Q: What does r²SCAN give for La2PdSi2 in C2/m?
A: The states at the Fermi level is 0.43 per eV per atom.

Task: estimate the r²SCAN result for Zn<sub>2</sub>Ca<sub>3</sub> in Immm.
Answer: states at the Fermi level 0.75 per eV per atom

Task: estimate the r²SCAN result for InCu<sub>8</sub>Mg<sub>3</sub> in P3m1.
Answer: states at the Fermi level 0.36 per eV per atom

Q: What does r2SCAN+rVV10 give for SbTe<sub>3</sub> in Pmmm?
A: The states at the Fermi level is 0.56 per eV per atom.

Task: estimate the r²SCAN result for AuAgHf<sub>2</sub> in P4mm.
Answer: states at the Fermi level 0.49 per eV per atom

Q: What does r2SCAN+U give for CoCrTeO6 in P-31c?
A: The states at the Fermi level is 0.27 per eV per atom.

Task: estimate the r2SCAN+rVV10 result for BaAg3Bi2 in C2/m.
Answer: states at the Fermi level 0.28 per eV per atom

Q: What does r²SCAN give for Ga<sub>5</sub>Pd<sub>2</sub>Mg<sub>4</sub> in P2/m?
A: The states at the Fermi level is 0.32 per eV per atom.

Q: What does r²SCAN give for Chevrel phase Mo<sub>6</sub>LuS<sub>8</sub>?
A: The states at the Fermi level is 0.36 per eV per atom.

Q: What does r²SCAN give for AlPd<sub>5</sub>Se in P4/mmm?
A: The states at the Fermi level is 0.52 per eV per atom.

Task: estimate the r²SCAN result for Bi<sub>2</sub>PdTi<sub>4</sub> in I4/mcm.
Answer: states at the Fermi level 0.65 per eV per atom

Task: estimate the r²SCAN result for AuPd<sub>9</sub>Ta<sub>2</sub> in P4/mmm.
Answer: states at the Fermi level 0.20 per eV per atom